Computed values

[DFT-r2SCAN] Hf3FeGa3 in C2/m: theoretical bandgap energy = 0.00 eV
[DFT-HSE06] ScAl2N3 in Amm2: theoretical smallest valence-to-conduction band gap at the same k-point = 3.452 eV